copper-zirconium-cobalt-boron glass (55 at.% Cu, 16 at.% Zr, 13 at.% Co and 16 at.% B) by DFT (r2SCAN) (remark: a learned potential made the glass) -> material density 7.93 g/cm³
amorphous Si37.5Zr4.2O8.2N50.1 by r2SCAN+rVV10 (remark: a learned potential made the glass) -> material density 3.314 g/cm³, elastic modulus 217.499 GPa, average coordination number of the cations 4.185, average bond length d_avg 1.792 angstrom, energy of formation from the elements -1.374 eV per atom
Cu2SnSe2Br2 (R-3m, no. 166) by DFT (r2SCAN) -> D_calc 5.35 g/cm³, crystal binding energy relative to isolated atoms 3.05 eV per atom
amorphous Si-B-Al-O (cation ratio Si:B:Al = 38:34:28) by r2SCAN+rVV10 (remark: a learned potential made the glass) -> material density 2.188 g/cm³, elastic modulus 54.524 GPa, average coordination number of the cations 3.716, average bond length d_avg 1.596 angstrom, energy of formation from the elements -2.844 eV per atom
La5AsSe4 (I4/mmm, no. 139) by r2SCAN+rVV10 -> D_calc 6.36 g/cm³, energy above the convex hull of competing phases 6 meV/atom, crystal binding energy relative to isolated atoms 5.71 eV per atom, density of states at the Fermi level 0.53 per eV per atom
Cu2TeCl2 (P-1, no. 2) by r2SCAN+rVV10 -> D_calc 5.09 g/cm³, energy above the convex hull of competing phases 21 meV/atom, crystal binding energy relative to isolated atoms 3.19 eV per atom
amorphous Fe65P18Sc11C6 by DFT (r2SCAN) (remark: a learned potential made the glass) -> material density 6.20 g/cm³
strontium zinc cobalt oxide Sr2ZnCoO4 (Pmc21, no. 26) by r2SCAN+U -> D_calc 5.49 g/cm³, energy above the convex hull of competing phases -1 meV/atom
amorphous As35Te65 by r2SCAN+rVV10 -> material density 5.487 g/cm³, average coordination number Z 2.487, average bond length d_avg 2.691 angstrom, energy of formation from the elements 0.118 eV per atom
cryolite-type K3ErF6 (P21/c, no. 14) by DFT (r2SCAN) -> D_calc 3.63 g/cm³, energy above the convex hull of competing phases 18 meV/atom
Ta2Pt2In intermetallic (I4/mmm, no. 139) by DFT (r2SCAN) -> D_calc 16.15 g/cm³, mean nearest-neighbour distance 2.755 angstrom, unit-cell edge length a 3.276 angstrom, c lattice constant 16.61 angstrom, average of the 13 shortest interatomic distances from the Pt site 3.000 angstrom
titanium vanadium oxide TiVO4 (Pmma, no. 51) by r2SCAN+rVV10 -> D_calc 4.06 g/cm³, energy above the convex hull of competing phases 45 meV/atom, crystal binding energy relative to isolated atoms 6.53 eV per atom